First-principles data

Sr7Sn3O2 in Cmmm, (010) surface | r²SCAN (remark: on (010), N next to Sr, H to Sn and Sr) | energy barrier for NH3 dissociation from the molecularly adsorbed state (r²SCAN) 1.35 eV | dissociative adsorption barrier of gas-phase NH3 (r2SCAN) 0.64 eV | r2SCAN TS energy for NH3 dissociation relative to the gas-phase molecule and clean surface 0.638 eV